Computed values

## EuPtSbO6 in #163
r2SCAN results
site moments (Eu): 6.05 μB
site moments (Pt): -0.04 μB
site moments (O): -0.03 μB

## Rb6VP4 in P63mc
r2SCAN+rVV10 results
site moments (V): -0.23 μB

## Ru2PdPt3 in #123
r2SCAN results
site moments (Ru): 0.55 μB
site moments (Pd): 0.11 μB

## CsKPaF6 in #163
r2SCAN results
site moments (Pa): 0.79 μB

## La5ScMg4 in P4/mmm
r2SCAN results
site moments (Sc): 0.09 μB

## Mn6CoRu in #65
r2SCAN results
site moments (Co): 1.66 μB
site moments (Ru): 0.34 μB

## YHfCo4 in F-43m
r2SCAN results
site moments (Y): -0.25 μB
site moments (Hf): -0.42 μB
site moments (Co): 1.36 μB

## AgCuIrO4 in Imma
r2SCAN+U results
site moments (Ag): 0.10 μB
site moments (Cu): -0.54 μB
site moments (Ir): 0.68 μB

## EuMgRh in #189
r2SCAN results
site moments (Eu): 6.72 μB

## V5MoAl2 in #115
r2SCAN results
site moments (Mo): -0.08 μB

## NaPb2PuO6 in R3
r2SCAN results
site moments (Pu): 1.18 μB

## Ni3RhIr2 in #70
r2SCAN results
site moments (Rh): 0.09 μB
site moments (Ir): 0.05 μB

## C8H24N6NiO4 in P-1
r2SCAN+rVV10 results
site moments (Ni): 1.56 μB

## CdPaBr6 in #12
r2SCAN+rVV10 results
site moments (Pa): 0.97 μB

## Sc6FeSn2 in #189
r2SCAN results
site moments (Fe): -2.55 μB

## PuBr2 in #164
r2SCAN+rVV10 results
site moments (Pu): 5.24 μB

## NiMnS3 in #148
r2SCAN results
site moments (Ni): -1.26 μB
site moments (Mn): 2.70 μB
site moments (S): -0.16 μB

## KPu2Br6 in #162
r2SCAN+U results
site moments (Pu): 5.21 μB

## Cs4U(SCN)8 in #85
r2SCAN+rVV10 results
site moments (U): 1.71 μB

## FeCoNi3 in #63
r2SCAN results
site moments (Fe): 3.07 μB
site moments (Co): 1.97 μB

## Sr3CaGa2 in #71
r2SCAN results
site moments (Ga): -0.09 μB

## CsEu2F8 in Cmmm
r2SCAN results
site moments (Eu): 5.73 μB

## Co28Ni in #217
r2SCAN results
site moments (Ni): 0.69 μB

## KCoMoCl6 in C2
r2SCAN+U+rVV10 results
site moments (Co): 2.67 μB
site moments (Mo): -2.15 μB